Simulation summary

PbFeGe3O7(OH)2·H2O in P21/m
functional: r2SCAN+U
⟨μ_spin(Fe)⟩ including induced moments: 4 μB

V4MnO12 in P1
functional: r2SCAN+U
⟨μ_spin(Mn)⟩ including induced moments: 3 μB

RuHgF6 in P-1
functional: r²SCAN
⟨μ_spin(Ru)⟩ including induced moments: 2 μB

In3TiHf2 in Cmmm
functional: r²SCAN
⟨μ_spin(Ti)⟩ including induced moments: 0.89 μB

CoAg2F6 in P21/c
functional: r2SCAN+U
⟨μ_spin(Ag)⟩ including induced moments: 0.50 μB
⟨μ_spin(Co)⟩ including induced moments: 4 μB

C12H8N2O9P2VZn2 in P-1
functional: r2SCAN+rVV10
⟨μ_spin(V)⟩ including induced moments: 1 μB

ZrTi2Pd3 in P4/mmm
functional: r²SCAN
⟨μ_spin(Ti)⟩ including induced moments: 0.77 μB

IrScAcO6 in P312
functional: r²SCAN
⟨μ_spin(Ir)⟩ including induced moments: 3 μB

InNiBi2O6 in Pc
functional: r²SCAN
⟨μ_spin(Ni)⟩ including induced moments: 1.99 μB

VMoCo6 in P4/mmm
functional: r²SCAN
⟨μ_spin(V)⟩ including induced moments: 0.79 μB

Li3FeVP2O10H2 in P1
functional: r2SCAN+U
⟨μ_spin(Fe)⟩ including induced moments: 4 μB
⟨μ_spin(V)⟩ including induced moments: 2 μB

Fe2Nd2O3Se2 in I4/mmm
functional: r²SCAN
⟨μ_spin(Fe)⟩ including induced moments: 4 μB

Cu2SrKCl6 in P-1
functional: r²SCAN
⟨μ_spin(Cu)⟩ including induced moments: 0.50 μB

Cr2MnK2S6 in C2/m
functional: r²SCAN
⟨μ_spin(Mn)⟩ including induced moments: 3 μB
⟨μ_spin(Cr)⟩ including induced moments: 3 μB

Ga2Co2La2C in C2/m
functional: r²SCAN
remark: The state that began with all its spins parallel has lost its moments, and lies 25 meV per spin above this order in r2SCAN, which is far less than parallel spins do in the model. So its spins don't follow the model, and none of these values can be relied on
⟨μ_spin(Co)⟩ including induced moments: 0.72 μB

Fr2NaMoBr6 in Fm-3m
functional: r2SCAN+U+rVV10
⟨μ_spin(Mo)⟩ including induced moments: 3 μB